First-principles data

Calculations on Sc6Ni5 (space group Immm) with DFT (r2SCAN) yield a phonon-limited resistivity at 300 K along the best direction of 20.19 μΩ cm.

Calculations on Ti₂InC (space group P6₃/mmc) (spin-orbit: if heavy) with DFT (r2SCAN) yield a phonon-limited resistivity at 300 K along the best direction of 8.74 μΩ cm, a ratio of the highest to the lowest resistivity by direction of 4.82, a phonon-limited resistivity at 77 K by Ziman's formula in r2SCAN, with any correction for spin-orbit coupling of 1.05 μΩ cm, a rise of the phonon-limited resistivity with temperature at 300 K in r2SCAN, with any correction for spin-orbit coupling of 0.430 % per K, a Drude lifetime of the electrons at 300 K in r2SCAN, with any correction for spin-orbit coupling of 31.4 fs and a plasma energy in r2SCAN, with any correction for spin-orbit coupling of 3.62 eV.

Calculations on YBeSi (space group P6₃/mmc) with DFT (PBEsol) yield a phonon-limited resistivity at 300 K along the best direction of 13.96 μΩ cm, a ratio of the highest to the lowest resistivity by direction of 1.33, a phonon-limited resistivity at 77 K by Ziman's formula of 1.25 μΩ cm, a rise of the phonon-limited resistivity with temperature at 300 K of 0.423 % per K, a Drude lifetime of the electrons at 300 K of 15.8 fs and a plasma energy in PBEsol of 4.51 eV.

With DFT (PBEsol), we obtain for Ca₂YN₂ (space group P3̄m1) a phonon-limited resistivity at 300 K along the best direction of 6.49 μΩ cm, a ratio of the highest to the lowest resistivity by direction of 48.56, a phonon-limited resistivity at 77 K by Ziman's formula of 0.70 μΩ cm, a rise of the phonon-limited resistivity with temperature at 300 K of 0.424 % per K, a Drude lifetime of the electrons at 300 K of 97.3 fs and a plasma energy in PBEsol of 2.28 eV.